{"formula": "thortveitite-type indium disilicate", "xc": "SevenNet-0 (machine-learned potential)", "conventional cell volume [Å³]": 273.3, "number of formula units Z": 2, "volume per atom [Å³]": 12.42}
{"formula": "B1 silicon carbide", "xc": "MACE-MPA-0 (machine-learned potential)", "conventional cell volume [Å³]": 68.38, "number of atoms in the cell": 8}
{"formula": "Rb2Li2ZnCdSe4", "sg": "C222", "xc": "SCAN+rVV10", "conventional cell volume [Å³]": 500.9, "number of atoms in the cell": 20}
{"formula": "Lu2Os2O7", "sg": "Fd-3m", "xc": "r²SCAN", "conventional cell volume [Å³]": 1038, "number of atoms in the cell": 88, "volume per atom [Å³]": 11.80}